1. CrVO4 (P21, No. 4): r²SCAN + SOC MCA constant 0.055 MJ/m³, magnetocrystalline energy 0.021 meV per magnetic atom, total spin magnetisation (μ₀M_spin) 0.59 T
2. PdAsS (P213, No. 198): DFT (r2SCAN) real relative permittivity (n² − k²) at 633 nm 1.7, imaginary relative permittivity (2nk) at 633 nm 13
3. Hf3S3Se2Te, 2D form: hybrid DFT (HSE06) calculated largest spacing between adjacent energy levels near the Fermi level 1.286 eV, calculated energy gap between occupied and unoccupied states 1.286 eV
4. Sc4SbTe3 (P63/mmc, No. 194): r²SCAN+rVV10 K0 71 GPa
5. I-42d CuGaS2(110) on Pnma YAlO3(100): r²SCAN+rVV10 with HSE06 band edges valence-band offset (CuGaS2 minus YAlO3) 3.17 eV, conduction-band offset (CuGaS2 minus YAlO3) -2.00 eV
6. MgCuAs (P4/nmm), at 300 K: DFT (r2SCAN) median mean free path of heat-carrying phonons 11 nm, median group velocity vg of the heat carriers 2.5 km s⁻¹, κ-weighted median phonon relaxation time 4.4 ps
7. CaPtH2F8 (C2/m, No. 12): hybrid DFT (HSE06) calculated electronic band gap 4.82 eV
8. ScAgAl2 (P4/mmm, No. 123): DFT (r2SCAN) resistivity ρ at 300 K 9.7 μΩ-cm
9. Tl2Ce2MnS6 (C2/m, No. 12): r²SCAN+rVV10 electron effective mass for density of states calculations 19 m0, effective conduction band density of states (300 K) 2e+21 cm^-3, CB1–CB2 separation within the CBM spin channel 0.00 eV, separation between the spin-up and spin-down conduction band minima 0.09 eV, mh* 3.7 m0, density of states effective mass of holes 5.1 m0
10. Rh2Al3 (P-3m1, No. 164), in the Pt2Al3 lattice: MACE-MPA-0 (machine-learned potential) lowest zone-center optical phonon frequency (negative if imaginary) 153.9 cm^-1
11. HfZrV10 (C2/m, No. 12), biaxial ε∥ = -1.6%, (001) plane: MACE-MPA-0 (machine-learned potential) lowest zone-center optical phonon frequency (negative if imaginary) 75.49 cm^-1
12. La3SnO (Pm-3m, No. 221), biaxial ε∥ = -0.8%, (001) plane: DFT (r2SCAN) lowest zone-center optical phonon frequency (negative if imaginary) 96.53 cm^-1